Ca3Rh6Ge5 (Pmmn) was studied in r2SCAN, where its PDOS(E<sub>F</sub>) of calcium 3d orbitals per eV per atom of Ca equals 0.23, its PDOS(E<sub>F</sub>) of rhodium 4d orbitals per eV per atom of Rh equals 0.32, its PDOS(E<sub>F</sub>) of germanium 4s orbitals per eV per atom of Ge equals 0.028 and its PDOS(E<sub>F</sub>) of germanium 4p orbitals per eV per atom of Ge equals 0.32.
Within r2SCAN+U+rVV10, MnFe<sub>2</sub>Cl<sub>6</sub> (No. 72) is found to have a mean Bader effective charge Q<sub>B</sub> of Mn of 1.44 e, a mean Bader effective charge Q<sub>B</sub> of Fe of 1.35 e and a mean Bader effective charge Q<sub>B</sub> of Cl of -0.69 e.